Simulation summary

Zn11GaSn in C2/m by DFT (r2SCAN) -> nearest-neighbour Zn–Zn distance 2.56 Å, minimum Zn–Ga interatomic distance 2.60 Å, minimum Zn–Sn interatomic distance 3.16 Å
MgPdF$_{6}$ in R$\bar{3}$ by DFT (r2SCAN) -> hole effective mass m$_{h}$* in the (001) plane 5.0 mₑ, c-axis hole effective mass 3.6 mₑ
MnSeO4 in Cmcm, -2.25% biaxial strain in the (001) plane by DFT (PBEsol) -> magnetization M 0.83 μB/atom
Ho$_{4}$RhCd in F$\bar{4}$3m by DFT (r2SCAN) -> minimum Ho–Rh interatomic distance 2.78 Å, nearest-neighbour Cd–Cd distance 3.07 Å, minimum Ho–Cd interatomic distance 3.23 Å